Simulation summary

* VSbF8 (P-1): r2SCAN+rVV10 cell volume 280.2 Å³, number of formula units Z 2
* K2GeI6 (I4/m): PBEsol+D3 unit-cell volume 654.5 Å³, number of atoms in the cell 18
* Mg3Sc (P63/mmc): rev-vdW-DF2 (remark: doubtful: the cell isn't fully relaxed) unit cell volume (Z = 2) 184.8 Å³
* KNaPtO2 (Pmmn): r²SCAN unit cell volume (10 atoms) 155.1 Å³
* WSi (P4/nmm): r²SCAN unit cell volume 55.96 Å³, number of atoms in the cell 4, volume per atom 13.99 Å³
* B2 SiOs: r²SCAN unit cell volume 25.30 Å³, number of formula units Z 1
* α-quartz SiO2: PET-OMAD-S (machine-learned potential) cell volume 116.0 Å³, number of atoms in the cell 9
* Sr6LiMgIn4 (C2/m): r2SCAN+D3(BJ) volume of the unit cell 805.4 Å³, number of atoms in the cell 24, volume per atom 33.56 Å³
* Ge6H12N3OP (R3m): r2SCAN+D3(BJ) unit-cell volume (hexagonal axes) 915.1 Å³, number of formula units Z 3
* Zr2Pd (C2/m): HSE volume of the conventional unit cell (Z = 2) 119.8 Å³
* cubic perovskite CaNbO3 (Pm-3m): WC unit cell volume 63.54 Å³, number of atoms in the cell 5
* Rb2Li2SeTe (P4mm): r²SCAN cell volume 177.5 Å³, number of atoms in the cell 6